{"formula": "TeO2 (tellurium(IV) oxide)", "sg": "Aea2", "xc": "SCAN+rVV10", "unit cell volume (Z = 4) [Å³]": 167.9}
{"formula": "La3Pd5Si", "sg": "Imma", "xc": "r2SCAN", "unit cell volume (Z = 4) [Å³]": 758.5}
{"formula": "Rb2MgTiS4", "sg": "I-4", "xc": "r2SCAN+rVV10", "volume of the unit cell (Z = 2) [Å³]": 455.5}
{"formula": "YScIn2N4", "sg": "R3m", "xc": "PET-MAD-S 1.6 (machine-learned potential)", "cell volume V (hexagonal axes, 24 atoms) [Å³]": 305.2}
{"formula": "KGaNpO5", "sg": "C2/c", "xc": "r2SCAN", "cell volume V (32 atoms) [Å³]": 497.0}
{"formula": "YInSe3", "sg": "Cm", "xc": "HSE06+D3", "unit cell volume [Å³]": 289.6, "number of atoms in the cell": 10}
{"formula": "MnCu2Ga", "sg": "Fm-3m", "xc": "r2SCAN", "cell volume V [Å³]": 207.0, "number of formula units Z": 4}
{"formula": "Mn2Cu3", "sg": "I4/mmm", "xc": "r2SCAN", "remark": "not the ground state", "cell volume (Z = 2) [Å³]": 129.8}